Task: estimate the DFT (r2SCAN) result for Pd2RhMo [P4mm, No. 99].
Answer: volume-specific absorption cross-section σ_abs/V of a small sphere in H₂O (400–700 nm) 8.6 μm²/μm³ and volume-specific absorption cross-section σ_abs/V of a small sphere in H₂O (700–1350 nm) 2.9 μm²/μm³

Task: estimate the DFT (r2SCAN) result for PtMg2Ac [Cmcm, No. 63].
Answer: volume-specific absorption cross-section σ_abs/V of a small sphere in H₂O (400–700 nm) 19 μm²/μm³ and volume-specific absorption cross-section σ_abs/V of a small sphere in H₂O (700–1350 nm) 5.7 μm²/μm³

Q: What does DFT (r2SCAN) give for PdRh4Ca2Sb3 [P-4m2, No. 115]?
A: The volume-specific absorption cross-section σ_abs/V of a small sphere in H₂O (400–700 nm) is 22 μm²/μm³ and the volume-specific absorption cross-section σ_abs/V of a small sphere in H₂O (700–1350 nm) is 6.1 μm²/μm³.

Q: What does DFT (r2SCAN) give for SnAu2 [Pnma, No. 62]?
A: The volume-specific absorption cross-section σ_abs/V of a small sphere in H₂O (400–700 nm) is 11 μm²/μm³ and the volume-specific absorption cross-section σ_abs/V of a small sphere in H₂O (700–1350 nm) is 2.4 μm²/μm³.